Zr2NiIn (space group P4/mmm); r²SCAN; volume 19.0 Å³/atom
rubidium barium orthophosphate (RbBaPO$_4$) (space group Pnma); r²SCAN; gap slope with pressure 109 meV/GPa; calculated gap slope with log volume -6.46 eV; calculated least direct gap slope with log volume -6.46 eV; hydrostatic bulk modulus 59.2 GPa